Computed values

monoclinic Al4Co2YCa (P21/m) by DFT-r2SCAN => volume of the unit cell 288.2 Å³, number of atoms in the cell 16
monoclinic SnZr4S10 (C2/m) by r2SCAN+D3(BJ) => volume of the unit cell (30 atoms) 685.7 Å³, volume per atom 22.86 Å³
monoclinic Mg2Li4SiGeO8 (Pm) by SevenNet-0 (machine-learned potential) => volume of the unit cell 173.8 Å³, number of formula units Z 1
MgAgAs-type SnAuSc by DFT-PBEsol => volume of the unit cell 264.6 Å³, number of atoms in the cell 12
D022 Pd3V (I4/mmm) by DFT-PBEsol => volume of the unit cell (8 atoms) 112.1 Å³
SrCaN (R3m) by r2SCAN+rVV10 => volume of the unit cell (hexagonal axes, 9 atoms) 237.0 Å³, volume per atom 26.33 Å³
triclinic Mg2P2O6·10H2O (P-1) by r2SCAN+rVV10 => volume of the unit cell (40 atoms) 353.6 Å³
open-framework silicon (Si24) (Cmcm) by AM05 => volume of the unit cell 523.1 Å³, number of atoms in the cell 24, volume per atom 21.79 Å³
triclinic Ca2Li2Br3Cl3 (P1) by optB88-vdW => volume of the unit cell 256.6 Å³, number of formula units Z 1
VWMoSi6 (Fmm2) by DFT-PBE => volume of the unit cell 482.2 Å³, number of formula units Z 4
trigonal Al2ScLaO6 (P-3m1) by MACE-MPA-0+D3(BJ) (machine-learned potential) => volume of the unit cell (10 atoms) 117.5 Å³
CaNiGe3 (I4mm) by DFT-r2SCAN => volume of the unit cell (Z = 2) 180.5 Å³
trigonal Ba2HOBr (P3m1) by r2SCAN+rVV10 => volume of the unit cell 129.6 Å³, number of atoms in the cell 5
BaTa4C6 (P4/mmm) by DFT-PBEsol => volume of the unit cell (Z = 1) 162.9 Å³
cubic HgNdMgK (F-43m) by DFT-PBEsol => volume of the unit cell (Z = 4) 489.7 Å³
orthorhombic Ga2Ru3FeMoSc (Cmme) by DFT-PBEsol => volume of the unit cell (32 atoms) 443.5 Å³
WRu2Ni3Al4 (P4mm) by DFT-PBEsol => volume of the unit cell (Z = 1) 126.3 Å³, volume per atom 12.63 Å³
trigonal SnAlSrH (P3m1) by DFT-r2SCAN => volume of the unit cell 89.65 Å³, number of atoms in the cell 4
tetragonal In3Rb2 (I4/mmm) by DFT-PBEsol => volume of the unit cell (20 atoms) 731.9 Å³, volume per atom 36.60 Å³
tetragonal Ga3InP2As2 (P-4m2) by DFT-r2SCAN => volume of the unit cell (8 atoms) 182.0 Å³
tetragonal AlGaSb2 (P-4m2) by DFT (LDA) => volume of the unit cell (4 atoms) 112.4 Å³
monoclinic Au4Pd3Sc2 (C2/m) by HSE12 => volume of the unit cell (Z = 2) 304.5 Å³
K3AgO2 (P42/mcm) by DFT-r2SCAN => volume of the unit cell 240.8 Å³, number of atoms in the cell 12, volume per atom 20.07 Å³
Lu5Ge3 (P63/mcm) by BEEF-vdW => volume of the unit cell 373.1 Å³, number of atoms in the cell 16
half-Heusler HfNiSn (F-43m) by rVV10 => volume of the unit cell 233.3 Å³, number of atoms in the cell 12
trigonal SnZrS3Se (P3m1) by PBE+D3(BJ) => volume of the unit cell (6 atoms) 138.1 Å³
orthorhombic Au2KPSe4 (I222) by DFT-PBEsol => volume of the unit cell 430.2 Å³, number of atoms in the cell 16
trigonal Ga4Sb3As (P3m1) by PET-OMAD-S (machine-learned potential) => volume of the unit cell (8 atoms) 216.3 Å³
monoclinic HfSiO4 (hafnium silicate) (P2) by DFT-r2SCAN => volume of the unit cell 331.7 Å³, number of atoms in the cell 18
orthorhombic ZnCdGe4O10 (Amm2) by PET-OMAD-S+D3(BJ) (machine-learned potential) (remark: doubtful: it relaxed to a cell whose proportions differ from the given one's by over 8%) => volume of the unit cell 355.9 Å³, number of formula units Z 2
rhombohedral ZrH3 (zirconium trihydride) (R3m) by DFT-r2SCAN => volume of the unit cell (hexagonal axes, Z = 3) 95.52 Å³
tetragonal ZnLiKS2 (I-4m2) by r2SCAN+rVV10 => volume of the unit cell 200.6 Å³, number of formula units Z 2